First-principles data

CrAt₃ (R3̄, No. 148) | r²SCAN+rVV10 shifted to the HSE06 gap | RI (long-wavelength limit): 2.87 | ion-clamped dielectric constant: 8.26 | n at 589 nm: 3.04 | long-wavelength refractive-index anisotropy: 0.102 | birefringence at 589 nm: 0.310 | photon energy hν at the 1 per micron onset of direct absorption: 1.48 eV
Na₃SnSiO₄(BO₃) (P2₁/m, No. 11) | r²SCAN shifted to the HSE06 gap | RI (long-wavelength limit): 1.61 | ion-clamped dielectric constant: 2.58 | n at 589 nm: 1.62 | long-wavelength refractive-index anisotropy: 0.047 | birefringence at 589 nm: 0.049 | Abbe coefficient: 56
Ca₂CuO₂I (R3̄m, No. 166) | r²SCAN shifted to the HSE06 gap | RI (long-wavelength limit): 2.01 | ion-clamped dielectric constant: 4.05 | n at 589 nm: 2.09 | long-wavelength refractive-index anisotropy: 0.046 | birefringence at 589 nm: 0.071 | Abbe coefficient: 17
Cs2SCl4 (I4/mmm) | r²SCAN+rVV10 shifted to the HSE06 gap | RI (long-wavelength limit): 1.81 | ion-clamped dielectric constant: 3.29 | n at 589 nm: 1.88 | long-wavelength refractive-index anisotropy: 0.356 | birefringence at 589 nm: 0.421 | Abbe coefficient: 18
CrTa₂O₅N (P1, No. 1) | r²SCAN+U shifted to the HSE06 gap | RI (long-wavelength limit): 2.37 | ion-clamped dielectric constant: 5.62 | n at 589 nm: 2.47 | long-wavelength refractive-index anisotropy: 0.209 | birefringence at 589 nm: 0.245 | Abbe coefficient: 18
Li6Nb2O7 (P-1) | r²SCAN shifted to the HSE06 gap | RI (long-wavelength limit): 2.17 | ion-clamped dielectric constant: 4.70 | n at 589 nm: 2.21 | long-wavelength refractive-index anisotropy: 0.546 | birefringence at 589 nm: 0.556 | photon energy hν at the 1 per micron onset of direct absorption: 1.52 eV
Cd₂RhF₈ (C2/m, No. 12) | r²SCAN shifted to the HSE06 gap | RI (long-wavelength limit): 1.72 | ion-clamped dielectric constant: 2.97 | n at 589 nm: 1.81 | long-wavelength refractive-index anisotropy: 0.129 | birefringence at 589 nm: 0.267 | photon energy hν at the 1 per micron onset of direct absorption: 2.32 eV
KTlAgCl₃ (P2₁/m, No. 11) | r²SCAN+rVV10 shifted to the HSE06 gap | RI (long-wavelength limit): 1.84 | ion-clamped dielectric constant: 3.40 | n at 589 nm: 1.89 | long-wavelength refractive-index anisotropy: 0.028 | birefringence at 589 nm: 0.039 | Abbe coefficient: 22
CsYVBr₆ (P312, No. 149) | r²SCAN+U+rVV10 shifted to the HSE06 gap | RI (long-wavelength limit): 1.73 | ion-clamped dielectric constant: 3.01 | n at 589 nm: 1.77 | long-wavelength refractive-index anisotropy: 0.013 | birefringence at 589 nm: 0.017 | Abbe coefficient: 31
Tl₂Cr₂AsS₆ (C2/m, No. 12) | r²SCAN shifted to the HSE06 gap | RI (long-wavelength limit): 3.32 | ion-clamped dielectric constant: 11.0 | n at 589 nm: 4.01 | long-wavelength refractive-index anisotropy: 0.201 | birefringence at 589 nm: 0.286 | photon energy hν at the 1 per micron onset of direct absorption: 1.04 eV
tetragonal Na3SbS4 (P-421c) | r²SCAN shifted to the HSE06 gap | RI (long-wavelength limit): 2.13 | ion-clamped dielectric constant: 4.56 | n at 589 nm: 2.24 | long-wavelength refractive-index anisotropy: 0.019 | birefringence at 589 nm: 0.023 | Abbe coefficient: 14
Rb₂TcI₂Cl₄ (I4/mmm, No. 139) | r²SCAN+rVV10 shifted to the HSE06 gap | RI (long-wavelength limit): 2.06 | ion-clamped dielectric constant: 4.24 | n at 589 nm: 2.25 | long-wavelength refractive-index anisotropy: 0.227 | birefringence at 589 nm: 0.350 | photon energy hν at the 1 per micron onset of direct absorption: 2.73 eV
YAlS₃ (Ama2, No. 40) | r²SCAN+rVV10 shifted to the HSE06 gap | RI (long-wavelength limit): 2.17 | ion-clamped dielectric constant: 4.72 | n at 589 nm: 2.27 | long-wavelength refractive-index anisotropy: 0.078 | birefringence at 589 nm: 0.089 | Abbe coefficient: 17
TlCuHfS3 (Cmcm) | r²SCAN shifted to the HSE06 gap | RI (long-wavelength limit): 2.85 | ion-clamped dielectric constant: 8.12 | n at 589 nm: 3.22 | long-wavelength refractive-index anisotropy: 0.209 | birefringence at 589 nm: 0.352 | photon energy hν at the 1 per micron onset of direct absorption: 1.91 eV